Calculated properties

crystal & symmetry & method & remark & bulk over shear modulus & longitudinal sound speed [km/s] & transverse sound speed [km/s] & mean sound speed [km/s] & Debye temperature [K] & minimum lattice thermal conductivity [W/(m K)] \\
\hline
LaPt2ZnGa & I-4m2 & r2SCAN meta-GGA & metallic, and in good metals electrons carry most of the heat & 7.80 & 3.55 & 1.17 & 1.34 & 147 & 0.45 \\
V3Y2O9 & P21, no. 4 & r²SCAN+U & - & 1.85 & 7.50 & 4.21 & 4.68 & 620 & 1.7 \\
CePd2Si2 & I4/mmm & r2SCAN meta-GGA & metallic, and in good metals electrons carry most of the heat & 2.11 & 5.20 & 2.80 & 3.13 & 357 & 0.88 \\
Ca2ZnSn & P21/m & r2SCAN meta-GGA & metallic, and in good metals electrons carry most of the heat & 1.35 & 4.43 & 2.71 & 2.99 & 294 & 0.60 \\
BiGd3O7 & Cmcm, no. 63 & r2SCAN meta-GGA & - & 1.95 & 5.55 & 3.06 & 3.41 & 418 & 1.1 \\
LaPtAl2 & Cmcm & r2SCAN meta-GGA & metallic, and in good metals electrons carry most of the heat & 1.95 & 4.49 & 2.48 & 2.76 & 296 & 0.68 \\
Pt2SrS4 & P21/m, no. 11 & r2SCAN meta-GGA & - & 2.84 & 3.55 & 1.74 & 1.95 & 209 & 0.50 \\
Ca2NiAu3Ga4 & P-4m2 & r2SCAN meta-GGA & metallic, and in good metals electrons carry most of the heat & 3.87 & 3.68 & 1.61 & 1.82 & 202 & 0.53 \\
AlIr2La2 & C2/c, no. 15 & r2SCAN meta-GGA & metallic, and in good metals electrons carry most of the heat & 3.97 & 3.70 & 1.61 & 1.82 & 192 & 0.48 \\
Rh2BaSi2 & P21/c, no. 14 & r2SCAN meta-GGA & metallic, and in good metals electrons carry most of the heat & 2.51 & 5.11 & 2.61 & 2.92 & 318 & 0.77 \\
Rh12Y2P7 & P-3, no. 147 & r2SCAN meta-GGA & metallic, and in good metals electrons carry most of the heat & 2.62 & 5.99 & 3.01 & 3.38 & 413 & 1.1 \\
MnZrAs2 & P4/nmm, no. 129 & r2SCAN meta-GGA & metallic, and in good metals electrons carry most of the heat & 1.79 & 5.21 & 2.95 & 3.28 & 376 & 0.92 \\
ScCo2CP & Cmcm & r2SCAN meta-GGA & metallic, and in good metals electrons carry most of the heat & 2.15 & 7.45 & 3.99 & 4.45 & 587 & 1.7 \\
PbNi2Er2 & Cmmm, no. 65 & r2SCAN meta-GGA & metallic, and in good metals electrons carry most of the heat & 2.73 & 3.41 & 1.69 & 1.90 & 208 & 0.51 \\
SnZnCaBa & F-43m, no. 216 & r2SCAN meta-GGA & - & 1.51 & 3.55 & 2.11 & 2.33 & 219 & 0.43 \\
MgSr2AsP & Cmc21, no. 36 & r²SCAN+rVV10 & - & 1.58 & 4.78 & 2.80 & 3.11 & 307 & 0.63 \\